First-principles data

Compound	Space group	Functional	Result
CuScO	R3	DFT (r2SCAN)	unit cell volume (hexagonal axes) 2843 Å³; number of formula units Z 72; volume per atom 13.16 Å³
La2GdV2N6	I4/mmm, no. 139	DFT (r2SCAN)	unit cell volume 292.6 Å³; number of atoms in the cell 22
Ba2ZrTiO6	P4/mmm, no. 123	DFT (PBE)	unit cell volume 142.0 Å³; number of atoms in the cell 10
Sr3GeO	Imma, no. 74	DFT (PBEsol)	unit cell volume 500.3 Å³; number of formula units Z 4
Pd2CuAl3	P-3m1	DFT (r2SCAN)	unit cell volume (6 atoms) 82.79 Å³
SrPt3B	P4mm, no. 99	DFT (r2SCAN)	unit cell volume 82.71 Å³; number of formula units Z 1; volume per atom 16.54 Å³
YLuSi2O7	C2/c, no. 15	DFT (r2SCAN)	unit cell volume (44 atoms) 564.3 Å³; volume per atom 12.83 Å³
alpha-BiI	-	DFT (LDA)	unit cell volume 1214 Å³; number of formula units Z 16
Bi2SnTe4	R-3m, no. 166	r2SCAN+rVV10	unit cell volume (hexagonal axes, Z = 3) 715.9 Å³; volume per atom 34.09 Å³
Pd4Pt4Sn	I4/mmm	r2SCAN+rVV10	unit cell volume (18 atoms) 275.0 Å³
AgPtCu	P3m1, no. 156	EAM (force field)	unit cell volume (Z = 1) 43.12 Å³
CuAgB2S4	I-4, no. 82	DFT (r2SCAN)	unit cell volume 242.4 Å³; number of atoms in the cell 16